strontium cadmium germanide (SrCdGe) (Pnma)
functional: r2SCAN with spin–orbit coupling
remark: The undoped crystal's own electrons and holes change the coefficient by 10 μV/K or more up to 10²⁰ per cm³ at 300 K, up to 10²⁰ at 600 K and up to 10²¹ at 900 K, and the second set's often at heavier doping and lower temperature too. Those values, of which some even have their sign reversed, hang on the overlap, and on giving electrons and holes the same relaxation time. r2SCAN can close a real gap. HSE06 gives these bands no gap
undoped conductivity over relaxation time (c, 300 K): 29 ×10¹⁸ per Ω m s
undoped conductivity over relaxation time (c, 600 K): 36 ×10¹⁸ per Ω m s
undoped conductivity over relaxation time (c, 900 K): 44 ×10¹⁸ per Ω m s

thallium dysprosium selenide (TlDySe2) (R-3m)
functional: hybrid DFT (HSE06)
undoped conductivity over relaxation time (900 K): 0.00026 ×10¹⁸ per Ω m s

enargite (Cu3AsS4)
functional: r2SCAN with spin–orbit coupling
remark: The undoped crystal's own electrons and holes change the coefficient by 10 μV/K or more up to 10¹⁸ per cm³ at 300 K, up to 10²⁰ at 600 K and up to 10²⁰ at 900 K, and the second set's often at heavier doping and lower temperature too. Those values, of which some even have their sign reversed, hang on the gap, and on giving electrons and holes the same relaxation time. r2SCAN usually makes a gap too narrow. HSE06 gives these bands a gap of 0.94 eV
undoped conductivity over relaxation time (c, 300 K): 0.043 ×10¹⁸ per Ω m s
undoped conductivity over relaxation time (c, 600 K): 0.59 ×10¹⁸ per Ω m s
undoped conductivity over relaxation time (c, 900 K): 2.3 ×10¹⁸ per Ω m s

Ag2GeO3 (P212121)
functional: r2SCAN with spin–orbit coupling
remark: The undoped crystal's own electrons and holes change the coefficient by 10 μV/K or more up to 10¹⁹ per cm³ at 600 K and up to 10²⁰ at 900 K, and the second set's often at heavier doping and lower temperature too. Those values, of which some even have their sign reversed, hang on the gap, and on giving electrons and holes the same relaxation time. r2SCAN usually makes a gap too narrow. HSE06 gives these bands a gap of 1.29 eV
undoped conductivity over relaxation time (c, 600 K): 0.16 ×10¹⁸ per Ω m s
undoped conductivity over relaxation time (c, 900 K): 1.2 ×10¹⁸ per Ω m s

Sr5Bi2OS (P4/mmm)
functional: r2SCAN with spin–orbit coupling
remark: The undoped crystal's own electrons and holes change the coefficient by 10 μV/K or more up to 10¹⁸ per cm³ at 900 K, and the second set's often at heavier doping and lower temperature too. Those values hang on the gap, and on giving electrons and holes the same relaxation time. r2SCAN usually makes a gap too narrow
undoped conductivity over relaxation time (a, 600 K): 0.0041 ×10¹⁸ per Ω m s
undoped conductivity over relaxation time (a, 900 K): 0.074 ×10¹⁸ per Ω m s
undoped conductivity over relaxation time (c, 600 K): 0.00060 ×10¹⁸ per Ω m s
undoped conductivity over relaxation time (c, 900 K): 0.013 ×10¹⁸ per Ω m s

MgOs3B4 (Cmcm)
functional: r2SCAN with spin–orbit coupling
remark: The undoped crystal's own electrons and holes change the coefficient by 10 μV/K or more up to 10²¹ per cm³ at 300 K, up to 10²¹ at 600 K and up to 10²¹ at 900 K, and the second set's often at heavier doping and lower temperature too. Those values, of which some even have their sign reversed, hang on the overlap, and on giving electrons and holes the same relaxation time. r2SCAN can close a real gap. HSE06 gives these bands no gap
undoped conductivity over relaxation time (a, 300 K): 240 ×10¹⁸ per Ω m s
undoped conductivity over relaxation time (a, 600 K): 230 ×10¹⁸ per Ω m s
undoped conductivity over relaxation time (a, 900 K): 230 ×10¹⁸ per Ω m s
undoped conductivity over relaxation time (b, 300 K): 68 ×10¹⁸ per Ω m s
undoped conductivity over relaxation time (b, 600 K): 67 ×10¹⁸ per Ω m s

Ag2CdGeTe4 (I-4)
functional: HSE06 with spin–orbit coupling
undoped conductivity over relaxation time (600 K): 0.0065 ×10¹⁸ per Ω m s
undoped conductivity over relaxation time (900 K): 0.091 ×10¹⁸ per Ω m s

Ta-Ga compound Ta3Ga2 (P4/mbm)
functional: HSE06 with spin–orbit coupling
undoped conductivity over relaxation time (a, 300 K): 190 ×10¹⁸ per Ω m s
undoped conductivity over relaxation time (a, 600 K): 190 ×10¹⁸ per Ω m s
undoped conductivity over relaxation time (a, 900 K): 190 ×10¹⁸ per Ω m s
undoped conductivity over relaxation time (c, 300 K): 540 ×10¹⁸ per Ω m s
undoped conductivity over relaxation time (c, 600 K): 530 ×10¹⁸ per Ω m s
undoped conductivity over relaxation time (c, 900 K): 520 ×10¹⁸ per Ω m s